Computed values

r²SCAN+rVV10 predicts that LiLaO2 (P4/nmm) has a volume of the conventional unit cell (8 atoms) of 138.3 Å³ and a volume per atom of 17.29 Å³.
SevenNet-0 (machine-learned potential) gives Nb3MoAl4 (Pmm2) a conventional cell volume (Z = 1) of 133.3 Å³.
r²SCAN+rVV10 gives V7Fe (I4/mmm) a unit cell volume (16 atoms) of 201.6 Å³.
r²SCAN+D3(BJ) predicts that InAl2NAs2 (Cm) has a cell volume V (12 atoms) of 228.9 Å³.
DFT (PBEsol) predicts that Ge7Si3 (Imm2) has a cell volume of 440.5 Å³ and a number of atoms in the cell of 20.
GFN1-xTB (tight binding) predicts that rock salt GeC has a unit cell volume (8 atoms) of 84.95 Å³.
DFT (r2SCAN) predicts that Ti3Ir (Immm) has a volume of the unit cell of 124.6 Å³ and a number of formula units Z of 2.
r²SCAN+rVV10 predicts that Ni6Ga4AlIn (I4/mmm) has a unit cell volume of 295.9 Å³ and a number of atoms in the cell of 24.
DFT (r2SCAN) predicts that CaYSe2 (R-3m) has a conventional cell volume (hexagonal axes) of 297.5 Å³, a number of atoms in the cell of 12 and a volume per atom of 24.79 Å³.
GFN1-xTB (tight binding) gives B2NP (R3m) a volume of the unit cell (hexagonal axes, Z = 3) of 107.7 Å³.
DFT (r2SCAN) predicts that BaNdO(BO3) (Amm2) has a cell volume of 1498 Å³ and a number of formula units Z of 14.
rev-vdW-DF2 gives WSSe (Pm) a volume of the unit cell of 231.7 Å³ and a number of atoms in the cell of 12.